First-principles data

RbCaCrCl6 [P-31c, #163]; r2SCAN+U+rVV10; main component Vzz of the EFG tensor at Cl: 11.3 ×10²¹ V/m²; quadrupole asymmetry parameter for chlorine: 0.37; absolute value of eQV_zz/h at the chlorine nucleus: 22.4 MHz; highest Cl NQR frequency: 11.5 MHz
TaVC [P3m1, #156]; r2SCAN; main component Vzz of the EFG tensor at Ta: -0.15 ×10²¹ V/m²; quadrupole asymmetry parameter for tantalum: 0.00; absolute value of eQV_zz/h at the tantalum nucleus: 11.5 MHz; highest Ta NQR frequency: 2.46 MHz; main component Vzz of the EFG tensor at V: -3.30 ×10²¹ V/m²; quadrupole asymmetry parameter for vanadium: 0.00
Sr2RhPtZn [Imm2, #44]; r2SCAN; main component Vzz of the EFG tensor at Zn: 8.70 ×10²¹ V/m²; quadrupole asymmetry parameter for zinc: 0.73; absolute value of eQV_zz/h at the zinc nucleus: 25.7 MHz; highest Zn NQR frequency: 7.10 MHz
CsRbSb2Se4 [C2]; r2SCAN+rVV10; main component Vzz of the EFG tensor at Cs: 7.22 ×10²¹ V/m²; quadrupole asymmetry parameter for cesium: 0.05; absolute value of eQV_zz/h at the cesium nucleus: 0.599 MHz; highest Cs NQR frequency: 0.128 MHz; main component Vzz of the EFG tensor at Rb: 3.14 ×10²¹ V/m²; quadrupole asymmetry parameter for rubidium: 0.05
Eu3Al2Ge4 [C2/m, #12]; r2SCAN; main component Vzz of the EFG tensor at Al: 1.56 ×10²¹ V/m²; quadrupole asymmetry parameter for aluminum: 0.59; absolute value of eQV_zz/h at the aluminum nucleus: 5.55 MHz; highest Al NQR frequency: 1.57 MHz
Y2Ni4GeP3 [P4mm, #99]; r2SCAN; main component Vzz of the EFG tensor at Ge: 9.00 ×10²¹ V/m²; quadrupole asymmetry parameter for germanium: 0.00; absolute value of eQV_zz/h at the germanium nucleus: 42.7 MHz; highest Ge NQR frequency: 7.11 MHz
ZnV2Te2O10 [P-1, #2]; r2SCAN; main component Vzz of the EFG tensor at Zn: -4.01 ×10²¹ V/m²; quadrupole asymmetry parameter for zinc: 0.59; absolute value of eQV_zz/h at the zinc nucleus: 11.8 MHz; highest Zn NQR frequency: 3.35 MHz; main component Vzz of the EFG tensor at V: -4.87 ×10²¹ V/m²; quadrupole asymmetry parameter for vanadium: 0.56
RuB4 [Pmmn, #59]; r2SCAN; main component Vzz of the EFG tensor at Ru: -6.05 ×10²¹ V/m²; quadrupole asymmetry parameter for ruthenium: 0.67; absolute value of eQV_zz/h at the ruthenium nucleus: 67.3 MHz; highest Ru NQR frequency: 18.8 MHz
Li4PbCu3F12 [Im-3, #204]; r2SCAN+U; main component Vzz of the EFG tensor at Li: 0.066 ×10²¹ V/m²; quadrupole asymmetry parameter for lithium: 0.00; absolute value of eQV_zz/h at the lithium nucleus: 0.064 MHz; highest Li NQR frequency: 0.032 MHz; main component Vzz of the EFG tensor at Pb: 0.00 ×10²¹ V/m²; main component Vzz of the EFG tensor at Cu: -16.3 ×10²¹ V/m²
Ag7Au3Sn [P3m1]; r2SCAN; main component Vzz of the EFG tensor at Sn: 4.31 ×10²¹ V/m²; quadrupole asymmetry parameter for tin: 0.00
Nb3Cr3N [Fd-3m]; r2SCAN; main component Vzz of the EFG tensor at Nb: 3.10 ×10²¹ V/m²; quadrupole asymmetry parameter for niobium: 0.83; absolute value of eQV_zz/h at the niobium nucleus: 24.0 MHz; highest Nb NQR frequency: 3.77 MHz; main component Vzz of the EFG tensor at N: -0.29 ×10²¹ V/m²; quadrupole asymmetry parameter for nitrogen: 0.00
V3CSe3 [P21/m]; r2SCAN; main component Vzz of the EFG tensor at C: -0.94 ×10²¹ V/m²; quadrupole asymmetry parameter for carbon: 0.40
SrAgScSe2S [Cmcm, #63]; r2SCAN; main component Vzz of the EFG tensor at Ag: 1.03 ×10²¹ V/m²; quadrupole asymmetry parameter for silver: 0.55; main component Vzz of the EFG tensor at Sr: 0.56 ×10²¹ V/m²; quadrupole asymmetry parameter for strontium: 0.77; absolute value of eQV_zz/h at the strontium nucleus: 4.13 MHz; highest Sr NQR frequency: 0.654 MHz
Ag2Bi2PdO6 [C2/m, #12]; r2SCAN; main component Vzz of the EFG tensor at Ag: -22.0 ×10²¹ V/m²; quadrupole asymmetry parameter for silver: 0.08; main component Vzz of the EFG tensor at Bi: 34.3 ×10²¹ V/m²; quadrupole asymmetry parameter for bismuth: 0.57; absolute value of eQV_zz/h at the bismuth nucleus: 350 MHz; highest Bi NQR frequency: 56.8 MHz
AgF [P63/mcm, #193]; r2SCAN; main component Vzz of the EFG tensor at Ag: 6.43 ×10²¹ V/m²; quadrupole asymmetry parameter for silver: 0.80; main component Vzz of the EFG tensor at F: 7.94 ×10²¹ V/m²; quadrupole asymmetry parameter for fluorine: 0.25
Co3AuSb12 [R-3, #148]; r2SCAN+rVV10; main component Vzz of the EFG tensor at Co: -1.81 ×10²¹ V/m²; quadrupole asymmetry parameter for cobalt: 0.94; absolute value of eQV_zz/h at the cobalt nucleus: 18.4 MHz; highest Co NQR frequency: 3.57 MHz
RhBiSb [P21/c]; r2SCAN; main component Vzz of the EFG tensor at Rh: 5.07 ×10²¹ V/m²; quadrupole asymmetry parameter for rhodium: 0.63; main component Vzz of the EFG tensor at Bi: -49.8 ×10²¹ V/m²; quadrupole asymmetry parameter for bismuth: 0.81; absolute value of eQV_zz/h at the bismuth nucleus: 508 MHz; highest Bi NQR frequency: 80.0 MHz
Zr2Nb4C3Sb3 [C2/c, #15]; r2SCAN; main component Vzz of the EFG tensor at Zr: -0.78 ×10²¹ V/m²; quadrupole asymmetry parameter for zirconium: 0.75; absolute value of eQV_zz/h at the zirconium nucleus: 3.33 MHz; highest Zr NQR frequency: 0.918 MHz
KCuZrTe2S [Cmcm, #63]; r2SCAN+rVV10; main component Vzz of the EFG tensor at Te: 8.21 ×10²¹ V/m²; quadrupole asymmetry parameter for tellurium: 0.78; main component Vzz of the EFG tensor at S: 3.49 ×10²¹ V/m²; quadrupole asymmetry parameter for sulfur: 0.85; absolute value of eQV_zz/h at the sulfur nucleus: 5.86 MHz; highest S NQR frequency: 3.26 MHz
WCrNiIr [Pmmm, #47]; r2SCAN; main component Vzz of the EFG tensor at W: 6.91 ×10²¹ V/m²; main component Vzz of the EFG tensor at Cr: -2.92 ×10²¹ V/m²; quadrupole asymmetry parameter for chromium: 0.05; absolute value of eQV_zz/h at the chromium nucleus: 10.6 MHz; highest Cr NQR frequency: 5.30 MHz
La8GaSb5 [I-4, #82]; r2SCAN+rVV10; main component Vzz of the EFG tensor at Ga: 1.41 ×10²¹ V/m²; quadrupole asymmetry parameter for gallium: 0.00; absolute value of eQV_zz/h at the gallium nucleus: 5.83 MHz; highest Ga NQR frequency: 2.92 MHz
La2AuGe [P21/m, #11]; r2SCAN; main component Vzz of the EFG tensor at Ge: -4.45 ×10²¹ V/m²; quadrupole asymmetry parameter for germanium: 0.38; absolute value of eQV_zz/h at the germanium nucleus: 21.1 MHz; highest Ge NQR frequency: 3.47 MHz
Li5TcO5 [C2/m, #12]; r2SCAN; main component Vzz of the EFG tensor at Tc: -7.80 ×10²¹ V/m²; quadrupole asymmetry parameter for technetium: 0.41; absolute value of eQV_zz/h at the technetium nucleus: 24.3 MHz; highest Tc NQR frequency: 4.00 MHz
YCu2Zn2 [I4/mmm, #139]; r2SCAN; main component Vzz of the EFG tensor at Y: 6.09 ×10²¹ V/m²; quadrupole asymmetry parameter for yttrium: 0.00; main component Vzz of the EFG tensor at Cu: -2.40 ×10²¹ V/m²; quadrupole asymmetry parameter for copper: 0.00; absolute value of eQV_zz/h at the copper nucleus: 12.8 MHz; highest Cu NQR frequency: 6.38 MHz
La2YCuTe5 [Cmc21, #36]; r2SCAN+rVV10; main component Vzz of the EFG tensor at Y: -2.55 ×10²¹ V/m²; quadrupole asymmetry parameter for yttrium: 0.27; main component Vzz of the EFG tensor at Cu: 2.72 ×10²¹ V/m²; quadrupole asymmetry parameter for copper: 0.00; absolute value of eQV_zz/h at the copper nucleus: 14.4 MHz; highest Cu NQR frequency: 7.22 MHz
BaRh2GaAs [I4mm]; r2SCAN; main component Vzz of the EFG tensor at Ba: -12.6 ×10²¹ V/m²; quadrupole asymmetry parameter for barium: 0.00; absolute value of eQV_zz/h at the barium nucleus: 71.9 MHz; highest Ba NQR frequency: 35.9 MHz; main component Vzz of the EFG tensor at Rh: -0.70 ×10²¹ V/m²; quadrupole asymmetry parameter for rhodium: 0.73
Na3AsF6 [P21/c, #14]; r2SCAN; main component Vzz of the EFG tensor at As: -0.84 ×10²¹ V/m²; quadrupole asymmetry parameter for arsenic: 0.98; absolute value of eQV_zz/h at the arsenic nucleus: 6.30 MHz; highest As NQR frequency: 3.62 MHz
SrNbRuAs2 [I-4m2]; r2SCAN; main component Vzz of the EFG tensor at As: 8.63 ×10²¹ V/m²; quadrupole asymmetry parameter for arsenic: 0.40; absolute value of eQV_zz/h at the arsenic nucleus: 64.9 MHz; highest As NQR frequency: 33.3 MHz
anti-K2NiF4-type Ba4As2O; r2SCAN+rVV10; main component Vzz of the EFG tensor at As: -6.35 ×10²¹ V/m²; quadrupole asymmetry parameter for arsenic: 0.00; absolute value of eQV_zz/h at the arsenic nucleus: 47.7 MHz; highest As NQR frequency: 23.9 MHz; main component Vzz of the EFG tensor at O: 5.29 ×10²¹ V/m²; quadrupole asymmetry parameter for oxygen: 0.00
Y2MgSe [R-3m]; r2SCAN+rVV10; main component Vzz of the EFG tensor at Y: 3.02 ×10²¹ V/m²; quadrupole asymmetry parameter for yttrium: 0.00; main component Vzz of the EFG tensor at Mg: -1.85 ×10²¹ V/m²; quadrupole asymmetry parameter for magnesium: 0.00; absolute value of eQV_zz/h at the magnesium nucleus: 8.88 MHz; highest Mg NQR frequency: 2.67 MHz
Na2RaCoV2O8 [P-3, #147]; r2SCAN+U; main component Vzz of the EFG tensor at Co: 9.43 ×10²¹ V/m²; quadrupole asymmetry parameter for cobalt: 0.22; absolute value of eQV_zz/h at the cobalt nucleus: 95.8 MHz; highest Co NQR frequency: 20.4 MHz; main component Vzz of the EFG tensor at V: -1.56 ×10²¹ V/m²; quadrupole asymmetry parameter for vanadium: 0.04
TaNbVW [Pmmm, #47]; r2SCAN; main component Vzz of the EFG tensor at W: 5.87 ×10²¹ V/m²; quadrupole asymmetry parameter for tungsten: 0.17